Simulation summary

When AuPtPd2 [R3m, rhombohedral] is calculated with r2SCAN, the energy above the convex hull is 58 meV per atom, the E_coh is 4.34 eV/atom, the density of states at the Fermi level is 1.12 per eV per atom, the bare electronic specific heat coefficient γ is 10.56 mJ/(mol K²), the ρ is 16.03 g/cc and the formation energy E_f calculated with spin–orbit coupling (SOC) is -0.027 eV/atom.
When SnAl4Au3Sr2 [P-4m2, tetragonal] is calculated with r2SCAN, the energy above the convex hull is 42 meV per atom, the E_coh is 3.77 eV/atom, the density of states at the Fermi level is 0.38 per eV per atom, the bare electronic specific heat coefficient γ is 8.9 mJ/(mol K²), the ρ is 7.52 g/cc and the formation energy E_f calculated with spin–orbit coupling (SOC) is -0.641 eV/atom.
We ran r2SCAN on CuAg8F6 [P-1, triclinic] and found that its energy above the convex hull is 82 meV per atom, its E_coh is 3.10 eV/atom, its density of states at the Fermi level is 0.14 per eV per atom, its bare electronic specific heat coefficient γ is 5.0 mJ/(mol K²) and its ρ is 8.00 g/cc.
We ran r2SCAN on AlCu4Zr [P6/mmm, hexagonal] and found that its energy above the convex hull is 113 meV per atom, its E_coh is 4.32 eV/atom, its density of states at the Fermi level is 0.62 per eV per atom, its bare electronic specific heat coefficient γ is 8.76 mJ/(mol K²) and its ρ is 7.28 g/cc.
We ran r2SCAN on SnTi5 [P-62m, hexagonal] and found that its energy above the convex hull is 75 meV per atom, its E_coh is 4.60 eV/atom, its density of states at the Fermi level is 1.00 per eV per atom, its bare electronic specific heat coefficient γ is 14.22 mJ/(mol K²), its ρ is 5.55 g/cc and its formation energy E_f calculated with spin–orbit coupling (SOC) is -0.154 eV/atom.
We ran r2SCAN+rVV10 on AsTe [I4/mmm, tetragonal] and found that its energy above the convex hull is 114 meV per atom, its E_coh is 2.67 eV/atom, its density of states at the Fermi level is 0.31 per eV per atom, its bare electronic specific heat coefficient γ is 1.46 mJ/(mol K²), its ρ is 6.24 g/cc and its formation energy E_f calculated with spin–orbit coupling (SOC) is 0.110 eV/atom.
We ran r2SCAN on AlAu11La [C2/m, monoclinic] and found that its energy above the convex hull is 15 meV per atom, its E_coh is 3.80 eV/atom, its density of states at the Fermi level is 0.28 per eV per atom, its bare electronic specific heat coefficient γ is 8.7 mJ/(mol K²), its ρ is 15.68 g/cc and its formation energy E_f calculated with spin–orbit coupling (SOC) is -0.334 eV/atom.
We ran r2SCAN on In2AgSc3 [P4/mmm, tetragonal] and found that its energy above the convex hull is 19 meV per atom, its E_coh is 3.74 eV/atom, its density of states at the Fermi level is 0.57 per eV per atom, its bare electronic specific heat coefficient γ is 8.10 mJ/(mol K²) and its ρ is 6.06 g/cc.
We ran r2SCAN on Co2LuGe2 [I4/mmm, tetragonal] and found that its energy above the convex hull is 0.0 meV per atom, its E_coh is 4.81 eV/atom, its density of states at the Fermi level is 0.35 per eV per atom, its bare electronic specific heat coefficient γ is 4.10 mJ/(mol K²) and its ρ is 9.61 g/cc.
When RuV2B2 [P4/mbm, tetragonal] is calculated with r2SCAN, the energy above the convex hull is 61 meV per atom, the E_coh is 6.28 eV/atom, the density of states at the Fermi level is 0.70 per eV per atom, the bare electronic specific heat coefficient γ is 8.25 mJ/(mol K²) and the ρ is 7.51 g/cc.
We ran r2SCAN on Sn6Pt5Mg4 [R3m, rhombohedral] and found that its energy above the convex hull is 0.0 meV per atom, its E_coh is 4.34 eV/atom, its density of states at the Fermi level is 0.38 per eV per atom, its bare electronic specific heat coefficient γ is 13.3 mJ/(mol K²), its ρ is 9.35 g/cc and its formation energy E_f calculated with spin–orbit coupling (SOC) is -0.667 eV/atom.
We ran r2SCAN on Zr3Pd [Cmcm] and found that its energy above the convex hull is 25 meV per atom, its E_coh is 5.64 eV/atom, its density of states at the Fermi level is 1.04 per eV per atom, its bare electronic specific heat coefficient γ is 9.80 mJ/(mol K²) and its ρ is 7.45 g/cc.